{"compound": "Zr2WGe2", "space_group": "P4/mbm", "method": "r2SCAN meta-GGA", "shear modulus [GPa]": 93.7, "Young's modulus [GPa]": 237, "Poisson ratio": 0.27, "density [g/cm³]": 9.56, "hydrostatic bulk modulus [GPa]": 169, "universal anisotropy index": 0.63}
{"compound": "La₂RhAu₃Al₄", "space_group": "No. 115", "method": "r2SCAN meta-GGA", "shear modulus [GPa]": 35.6, "Young's modulus [GPa]": 96.1, "Poisson ratio": 0.35, "density [g/cm³]": 8.84, "hydrostatic bulk modulus [GPa]": 106, "universal anisotropy index": 0.69}
{"compound": "K₂NaFeO₃", "space_group": "No. 67", "method": "r2SCAN+U", "shear modulus [GPa]": 27.8, "Young's modulus [GPa]": 72.0, "Poisson ratio": 0.30, "density [g/cm³]": 2.99, "hydrostatic bulk modulus [GPa]": 58.4, "universal anisotropy index": 0.51}
{"compound": "CoNiPt4", "space_group": "P4/mmm", "method": "r2SCAN meta-GGA", "shear modulus [GPa]": 97.6, "Young's modulus [GPa]": 258, "Poisson ratio": 0.32, "density [g/cm³]": 17.8, "hydrostatic bulk modulus [GPa]": 241, "universal anisotropy index": 0.49}